Simulation summary

BaYAgTe2Se (space group C2/m) | r2SCAN+rVV10 | elastic modulus c11 62.2 GPa | elastic modulus c12 30.7 GPa | elastic modulus c13 25.1 GPa | elastic modulus c22 86.8 GPa | elastic modulus c23 19.2 GPa | elastic modulus c33 80.6 GPa